First-principles data

Ba5Zr2Ti2NbN10 (P4), wavelength: 1550, thickness: 10 by r²SCAN+rVV10 → least plasma energy over polarisations 1.16 eV, ratio of the second-greatest to the greatest of the three principal plasma energies 1, width of the clear window above the lowest plasmon 1.41 eV, reflectance at 1550 nm 51 %, plasmonic quality −ε1/ε2 at 1550 nm 0.12, lightness L* 56